* Ca$_{2}$MoWO$_{8}$ in I$\bar{4}$, no. 82: PBEsol volume per atom 12.8 Å³/atom
* PdNiGe$_{2}$ in Pmc2$_{1}$, no. 26: PBEsol volume per atom 14.5 Å³/atom
* ordered BiI$_{0.5}$Br$_{0.5}$ in C2/m, no. 12: r²SCAN+rVV10 volume per atom 38.1 Å³/atom
* europium(II) carbodiimide in Pnma, no. 62: r²SCAN+rVV10 volume per atom 15.7 Å³/atom